DFT results

crystal	symmetry	method	remark	result
Br4GeP4	F-43m, no. 216	r²SCAN+rVV10	-	unit cell volume (36 atoms) 1245 Å³
Nb	-	GFN1-xTB (tight binding)	-	unit cell volume 38.21 Å³; number of atoms in the cell 2; volume per atom 19.11 Å³
WMoRu	P4/nmm	HSE12s	-	unit cell volume 90.47 Å³; number of atoms in the cell 6; volume per atom 15.08 Å³
ordered In0.75Al0.25As0.5Sb0.5	Pmm2, no. 25	PET-OMAD-S (machine-learned potential)	-	unit cell volume 238.8 Å³; number of atoms in the cell 8; volume per atom 29.86 Å³
RbIn2ClBr2	I4/mmm	PET-MAD-S 1.6 (machine-learned potential)	-	unit cell volume 435.4 Å³; number of atoms in the cell 12
CsSc15Zr6B24Sb6N6	P-62m	r2SCAN meta-GGA	-	unit cell volume 815.5 Å³; number of atoms in the cell 58
Nb2S4Se4TiZr	C2/m, no. 12	optB88-vdW	-	unit cell volume 528.2 Å³; number of formula units Z 2; volume per atom 22.01 Å³
Tl3SbBr6	Fm-3m	PET-OMat-S (machine-learned potential)	-	unit cell volume 1655 Å³; number of formula units Z 4
HfNb3O8	Pmmm, no. 47	r2SCAN meta-GGA	-	unit cell volume (Z = 1) 143.9 Å³
GeNi6O8	P63mc, no. 186	PBE+U	-	unit cell volume (Z = 2) 480.3 Å³
SbS	P-3m1	optB86b-vdW	-	unit cell volume 305.3 Å³; number of atoms in the cell 12
Ni2Pd4Pt3	C2/m, no. 12	r2SCAN meta-GGA	-	unit cell volume (18 atoms) 257.6 Å³
half-Heusler AuLuSn	-	PET-MAD-S 1.6 (machine-learned potential)	-	unit cell volume 285.0 Å³; number of formula units Z 4
Ti2MnIr2CoAl2	P-4m2	r2SCAN meta-GGA	doubtful	unit cell volume 107.5 Å³; number of formula units Z 1; volume per atom 13.44 Å³
SrGeTeO6	P312	HSE06+D3	-	unit cell volume (9 atoms) 118.1 Å³; volume per atom 13.12 Å³
Sc9InAl2	P4/mmm	r2SCAN meta-GGA	-	unit cell volume (Z = 1) 268.0 Å³
AsIn4NP2	R3m, no. 160	GFN1-xTB (tight binding)	-	unit cell volume (hexagonal axes, Z = 3) 586.4 Å³; volume per atom 24.43 Å³
Ta3V4ReO20	Pm	PBE+U	-	unit cell volume 471.8 Å³; number of atoms in the cell 28
Ag3Pd4Pt	Pm, no. 6	PET-OMAD-S (machine-learned potential)	-	unit cell volume (Z = 1) 122.3 Å³; volume per atom 15.29 Å³
AuCdCsS2	Cmme, no. 67	r²SCAN+rVV10	-	unit cell volume 551.8 Å³; number of formula units Z 4
Cu2LuO2S2Sc	P4mm, no. 99	PBEsol+U+D3(BJ)-ATM	-	unit cell volume (8 atoms) 107.2 Å³; volume per atom 13.40 Å³
orthorhombic perovskite AlO3Sc	-	r2SCAN meta-GGA	-	unit cell volume 185.6 Å³; number of atoms in the cell 20; volume per atom 9.280 Å³
Ba2La3Si7	Cmcm, no. 63	r2SCAN meta-GGA	-	unit cell volume (48 atoms) 1228 Å³
B3Co2Hf3Ru	Amm2, no. 38	SevenNet-0 (machine-learned potential)	-	unit cell volume 220.5 Å³; number of atoms in the cell 18; volume per atom 12.25 Å³
OsRuTi2	Fm-3m, no. 225	r2SCAN meta-GGA	-	unit cell volume (16 atoms) 232.3 Å³
NbRe2S4Se2	P3m1, no. 156	r²SCAN+D3(BJ)	-	unit cell volume (9 atoms) 180.4 Å³
ordered PbSn0.5Si0.5Cl6	C2, no. 5	PET-OMAD-S+D3(BJ) (machine-learned potential)	-	unit cell volume 917.7 Å³; number of atoms in the cell 32
Ge3O8Si	P2/m, no. 10	DFT (PBE)	-	unit cell volume 112.9 Å³; number of formula units Z 1
AgP2	P21/c	r2SCAN meta-GGA	-	unit cell volume (12 atoms) 227.2 Å³
Mg3Zn2O5	Immm	DFT (PBE)	-	unit cell volume 196.8 Å³; number of formula units Z 2
BeF4Zn	P3121, no. 152	DFT (PBE)	-	unit cell volume 267.8 Å³; number of formula units Z 3
AsCdNi5	P4/mmm, no. 123	DFT (PBEsol)	-	unit cell volume (Z = 1) 88.46 Å³